DFT results

Q: What does PET-MAD-S 1.6+D3(BJ) (machine-learned potential) give for cubic calcium fluoride?
A: The conventional cell volume is 160.3 Å³ and the number of atoms in the cell is 12.